At the r2SCAN+rVV10 level, Mn<sub>2</sub>Te<sub>2</sub>S (space group R-3m, No. 166) shows an exfoliation energy normalised by in-plane area of 20.9 meV/Å^2, an exfoliation energy of 50 meV atom⁻¹, an exfoliation energy E<sub>exf</sub> referenced to a more stable stacking sequence of 22.6 meV/Å^2, a monolayer density of states at the Fermi level of 0.29 per eV per atom and a monolayer WF of 5.07 eV.
According to r2SCAN+rVV10, C<sub>26</sub>H<sub>26</sub>Cd<sub>2</sub>N<sub>4</sub>O<sub>10</sub> (space group P-1, No. 2) has an exfoliation energy normalised by in-plane area of 23.6 meV/Å^2, an exfoliation energy of 30 meV atom⁻¹, an E<sub>exf</sub> (unrelaxed layer) of 28.9 meV/Å^2, a monolayer E<sub>vac</sub> − E<sub>VBM</sub> of 5.98 eV and a single-layer electron affinity of 2.30 eV.
According to r2SCAN+rVV10, IrSF (space group R3m, No. 160) has an exfoliation energy normalised by in-plane area of 23.6 meV/Å^2, an exfoliation energy of 76 meV atom⁻¹, an exfoliation energy E<sub>exf</sub> referenced to a more stable stacking sequence of 26.3 meV/Å^2 and a vacuum level difference between the two sides of the monolayer of 0.93 eV.
At the r2SCAN+rVV10 level, SiSe2 (space group P21/c) shows an exfoliation energy normalised by in-plane area of 15.9 meV/Å^2.
According to r2SCAN+rVV10, C<sub>3</sub>H<sub>3</sub>F<sub>3</sub>NNaO<sub>3</sub>S (space group Pnma, No. 62) has an exfoliation energy normalised by in-plane area of 9.3 meV/Å^2, an exfoliation energy of 11 meV atom⁻¹, a monolayer E<sub>vac</sub> − E<sub>VBM</sub> of 6.66 eV and a single-layer electron affinity of 0.34 eV.
At the r2SCAN+rVV10 level, C9H6CoN6O2 (space group C2/m) shows an exfoliation energy normalised by in-plane area of 22.0 meV/Å^2, an exfoliation energy of 36 meV atom⁻¹, a monolayer E<sub>vac</sub> − E<sub>VBM</sub> of 5.09 eV, a single-layer electron affinity of 3.63 eV and a single-layer total magnetization of 3 μB per formula unit.
At the r2SCAN+rVV10 level, SrBi<sub>2</sub>O<sub>4</sub> (space group R-3m, No. 166) shows an exfoliation energy normalised by in-plane area of 18.3 meV/Å^2, an exfoliation energy of 36 meV atom⁻¹ and an exfoliation energy E<sub>exf</sub> referenced to a more stable stacking sequence of 19.7 meV/Å^2.